Task: estimate the DFT (r2SCAN) result for MnGeO4 (Pmn2_1).
Answer: total spin moment per formula unit 0.00 μB

Task: estimate the DFT (r2SCAN) result for Ti3V2S2Se8 (P3m1) (remark: another spin order may be lower).
Answer: total spin moment per formula unit 2.08 μB

Q: What does DFT (PBEsol) give for HfTaFe4 (P-3m1) (remark: doubtful: two programs disagree under PBEsol)?
A: The total spin moment per formula unit is 3.45 μB.

Q: What does DFT (r2SCAN) give for BaSrRu2O6 (Amm2) (remark: doubtful; another spin order may be lower)?
A: The total spin moment per formula unit is 3.38 μB.

Task: estimate the DFT (r2SCAN) result for U4BeSi3 (Cmc2_1).
Answer: total spin moment per formula unit 0.00 μB

Task: estimate the r2SCAN+U result for NaFe3(CO3)4 (R32).
Answer: total spin moment per formula unit 0.00 μB

Q: What does r2SCAN+rVV10 give for RbGaSnTe4 (P4/nbm)?
A: The total spin moment per formula unit is 0.00 μB.

Q: What does r2SCAN+U+rVV10 give for KNaFe2Cl6 (C2/c)?
A: The total spin moment per formula unit is 0.00 μB.

Q: What does DFT (r2SCAN) give for KCl4F5 (I4/m)?
A: The total spin moment per formula unit is 0.00 μB.

Task: estimate the r2SCAN+rVV10 result for CuAsSe2 (Pnma).
Answer: total spin moment per formula unit 0.00 μB

Task: estimate the DFT (r2SCAN) result for K2BiScO4 (C2/m).
Answer: total spin moment per formula unit 0.00 μB

Q: What does DFT (r2SCAN) give for Ba2Au2SiAs (P-6m2)?
A: The total spin moment per formula unit is 0.00 μB.

Task: estimate the DFT (r2SCAN) result for Lu5Ni2Sn (I4/mcm).
Answer: total spin moment per formula unit 0.00 μB

Q: What does DFT (r2SCAN) give for Ge3N4 (germanium nitride) (I-43d)?
A: The total spin moment per formula unit is 0.00 μB.

Task: estimate the DFT (r2SCAN) result for Ca3Au (Pnma).
Answer: total spin moment per formula unit 0.00 μB

Task: estimate the DFT (PBEsol) result for Pb2FeTaO6 (P4/mmm) (remark: other calculations of this phase find no net moment).
Answer: total spin moment per formula unit 3.64 μB

Q: What does DFT (r2SCAN) give for Zr2TaNb6Pb (P4/nmm)?
A: The total spin moment per formula unit is 0.00 μB.

Q: What does DFT (r2SCAN) give for elpasolite Cs2NaYBr6 (Fm-3m)?
A: The total spin moment per formula unit is 0.00 μB.

Q: What does r2SCAN+rVV10 give for RbTlSb2Te4 (R-3m)?
A: The total spin moment per formula unit is 0.00 μB.

Task: estimate the DFT (r2SCAN) result for BaPtGe (P2_13).
Answer: total spin moment per formula unit 0.00 μB

Task: estimate the DFT (r2SCAN) result for Na2YV5O15 (Cmmm).
Answer: total spin moment per formula unit 0.00 μB

Task: estimate the DFT (r2SCAN) result for CaSrCrSnO6 (F-43m) (remark: another spin order may be lower).
Answer: total spin moment per formula unit 2.0 μB

Q: What does r2SCAN+U give for CrSnO2 (P63/mmc)?
A: The total spin moment per formula unit is 2.99 μB.

Task: estimate the r2SCANh result for Li3ZnAlS4 (Pna2_1).
Answer: total spin moment per formula unit 0.00 μB